{"compound": "Os9Cu", "space_group": "P-3m1", "method": "GGA-PBE", "magnetization M [μB/atom]": 0.00}
{"compound": "triclinic K2Nb2O9Rb6", "space_group": "P-1, no. 2", "method": "LDA", "magnetization M [μB/atom]": 0.00}
{"compound": "tetragonal GdPdSb2", "space_group": "P4/nmm, no. 129", "method": "r²SCAN", "magnetization M [μB/atom]": 0.00}
{"compound": "LaY2Si", "space_group": "R-3m", "method": "GGA-PBEsol", "magnetization M [μB/atom]": 0.00}
{"compound": "rhombohedral AuH2Na", "space_group": "R-3m, no. 166", "method": "r²SCAN", "magnetization M [μB/atom]": 0.00}
{"compound": "tetragonal ordered Cs0.25Li0.75F", "space_group": "P4/nmm, no. 129", "method": "r2SCAN+rVV10", "magnetization M [μB/atom]": 0.00}
{"compound": "perovskite KVF3", "space_group": "Pm-3m", "method": "GGA-PBE", "remark": "not the ground state", "magnetization M [μB/atom]": 0.60}
{"compound": "orthorhombic CuPdSe2", "space_group": "Pmna, no. 53", "method": "r²SCAN", "magnetization M [μB/atom]": 0.00}
{"compound": "Ti2CH2", "space_group": "P-3m1", "method": "r²SCAN", "magnetization M [μB/atom]": 0.00}
{"compound": "orthorhombic MnO4W", "space_group": "Cmmm, no. 65", "system": "spins alternating (001) planes", "method": "GGA-PBEsol", "magnetization M [μB/atom]": 0.00}
{"compound": "orthorhombic Bi2Cs2InLi", "space_group": "Ibam, no. 72", "method": "r2SCAN+rVV10", "magnetization M [μB/atom]": 0.00}
{"compound": "MgMn5As4", "space_group": "P-3m1", "method": "r²SCAN", "magnetization M [μB/atom]": 0.00}
{"compound": "Rb4Mn3Br12", "space_group": "C2/m", "method": "r2SCAN+U+rVV10", "remark": "the magnetic order is undecided", "magnetization M [μB/atom]": 0.16}
{"compound": "cubic Be5Pd", "space_group": "F-43m, no. 216", "method": "r²SCAN", "magnetization M [μB/atom]": 0.00}
{"compound": "cubic Ba4Fe3O12Ti", "space_group": "Im-3, no. 204", "method": "r2SCAN+U", "magnetization M [μB/atom]": 0.60}
{"compound": "K2PbO2", "space_group": "Cm", "method": "HSE06+D3", "magnetization M [μB/atom]": 0.00}
{"compound": "monoclinic B2O7Te2", "space_group": "C2, no. 5", "method": "r²SCAN", "magnetization M [μB/atom]": 0.00}
{"compound": "tetragonal Cs2F5OV", "space_group": "I4mm, no. 107", "method": "r²SCAN", "magnetization M [μB/atom]": 0.00}
{"compound": "rhombohedral N2SrZr", "space_group": "R-3m, no. 166", "method": "r2SCAN+rVV10", "magnetization M [μB/atom]": 0.00}
{"compound": "KLiLu2O4", "space_group": "Amm2", "method": "r2SCANh", "magnetization M [μB/atom]": 0.00}
{"compound": "monoclinic KO9TaW2", "space_group": "Cm, no. 8", "method": "r²SCAN", "magnetization M [μB/atom]": 0.00}
{"compound": "monoclinic KO4RbW", "space_group": "C2/m, no. 12", "method": "r²SCAN", "magnetization M [μB/atom]": 0.00}
{"compound": "Na3LiRe4O16", "space_group": "P1", "method": "HSE", "magnetization M [μB/atom]": 0.00}
{"compound": "LuNbFeRu", "space_group": "F-43m", "method": "r²SCAN", "magnetization M [μB/atom]": 0.00}
{"compound": "tetragonal Hg2Se4Sn", "space_group": "I-42m, no. 121", "method": "HSE", "magnetization M [μB/atom]": 0.00}
{"compound": "monoclinic BrHK2O", "space_group": "P2_1/m, no. 11", "method": "r2SCAN+rVV10", "magnetization M [μB/atom]": 0.00}
{"compound": "cubic B12Zr", "space_group": "Fm-3m, no. 225", "method": "r²SCAN", "magnetization M [μB/atom]": 0.00}
{"compound": "cubic ordered Ti0.5Zr0.5Ni", "space_group": "Fm-3m, no. 225", "system": "on the lattice of TiNi2Al", "method": "GGA-PBEsol", "magnetization M [μB/atom]": 0.00}
{"compound": "Li2PdAu", "space_group": "I4/mmm", "method": "r²SCAN", "magnetization M [μB/atom]": 0.00}
{"compound": "hexagonal Hf9Re4Sn", "space_group": "P6_3/mmc, no. 194", "method": "r²SCAN", "magnetization M [μB/atom]": 0.00}
{"compound": "triclinic CsInSn2Te6", "space_group": "P1, no. 1", "method": "r²SCAN", "magnetization M [μB/atom]": 0.00}
{"compound": "tetragonal B4ErRh4", "space_group": "P4_2/nmc, no. 137", "method": "r²SCAN", "remark": "4f moments left out", "magnetization M [μB/atom]": 0.00, "observed": "saturation moment per atom = 0.944 μB (single crystal, saturation magnetization)"}